FePdAs [P4/nmm]
functional: DFT (r2SCAN)
reflectance at 589 nm: 46.55 %
refractive index at 589 nm: 3.030
extinction coefficient at 589 nm: 2.537
refractive index at 193 nm: 1.653
extinction coefficient at 193 nm: 2.061

VBPO [P4/nmm]
functional: DFT (r2SCAN)
reflectance at 589 nm: 32.89 %
refractive index at 589 nm: 2.917
extinction coefficient at 589 nm: 1.429
refractive index at 193 nm: 1.659
extinction coefficient at 193 nm: 1.846

cubic SrTiO3, shear strain of +4.5% between the [001] and [110] directions
functional: HSE06+BSE
reflectance at 589 nm: 19.09 %
refractive index at 589 nm: 2.551
measured: unstrained SrTiO3 (Pm-3m): refractive index = 2.409 (single crystal, at 589 nm)

Cu2AgAsSeS3 [Cm]
functional: PBEsol+D3(BJ)
reflectance at 589 nm: 32.02 %
refractive index at 589 nm: 3.349
extinction coefficient at 589 nm: 0.891
refractive index at 193 nm: 2.329
extinction coefficient at 193 nm: 1.794

TiMoTaC3 [C2/m]
functional: DFT (r2SCAN)
reflectance at 589 nm: 42.06 %
refractive index at 589 nm: 2.524
extinction coefficient at 589 nm: 2.238
refractive index at 193 nm: 2.057
extinction coefficient at 193 nm: 2.402

Ba2TaNbO6 [Fm-3m]
functional: r²SCAN+rVV10
reflectance at 589 nm: 15.08 %
refractive index at 589 nm: 0.617
extinction coefficient at 589 nm: 0.540
refractive index at 193 nm: 2.442
extinction coefficient at 193 nm: 1.188

HfO2 [Pa-3], on the lattice of PtO2
functional: G0W0+BSE
reflectance at 589 nm: 14.03 %
refractive index at 589 nm: 2.198
measured: unstrained HfO2 (phase not stated): refractive index = 2.122 (at 589 nm)

ZrPt6Cu [P4/mmm]
functional: DFT (r2SCAN)
reflectance at 589 nm: 59.79 %
refractive index at 589 nm: 4.519
extinction coefficient at 589 nm: 3.807
refractive index at 193 nm: 1.325
extinction coefficient at 193 nm: 1.871

MgPt5Sn [P4/mmm]
functional: DFT-LDA
reflectance at 589 nm: 64.16 %
refractive index at 589 nm: 3.335
extinction coefficient at 589 nm: 4.293
refractive index at 193 nm: 1.463
extinction coefficient at 193 nm: 1.696

TaNbCo8Cu2 [P-4m2], m/n superlattice, m = 1, n = 1
functional: DFT (r2SCAN)
reflectance at 589 nm: 58.94 %
refractive index at 589 nm: 3.277
refractive index at 193 nm: 0.988

AgAuGa8 [C222]
functional: DFT (PBEsol)
reflectance at 589 nm: 81.86 %
refractive index at 589 nm: 2.104
extinction coefficient at 589 nm: 6.064
refractive index at 193 nm: 0.539
extinction coefficient at 193 nm: 1.887

tetragonal Cr2B
functional: DFT (PBEsol)
reflectance at 589 nm: 60.12 %
refractive index at 589 nm: 3.696
refractive index at 193 nm: 1.272
extinction coefficient at 193 nm: 2.391

Ti3WCN2 [Imm2]
functional: DFT (PBEsol)
reflectance at 589 nm: 53.38 %
refractive index at 589 nm: 3.103
extinction coefficient at 589 nm: 3.129
refractive index at 193 nm: 1.842
extinction coefficient at 193 nm: 2.050

Mg3Y3PtAuAl [P-6]
functional: BEEF-vdW
reflectance at 589 nm: 64.77 %
refractive index at 589 nm: 2.091
extinction coefficient at 589 nm: 3.767
refractive index at 193 nm: 0.945
extinction coefficient at 193 nm: 1.845

hexagonal-diamond Ge [P63/mmc], Be substituting for Ge, 6.25% Be
functional: mBJ
reflectance at 589 nm: 33.34 %
refractive index at 589 nm: 3.643
extinction coefficient at 589 nm: 0.551
refractive index at 193 nm: 0.961
extinction coefficient at 193 nm: 2.607

tetragonal FeSi2
functional: DFT-LDA
reflectance at 589 nm: 44.31 %
refractive index at 589 nm: 3.966
extinction coefficient at 589 nm: 1.956
refractive index at 193 nm: 2.410
extinction coefficient at 193 nm: 2.745
measured: FeSi2 (Cmce): refractive index = 3.991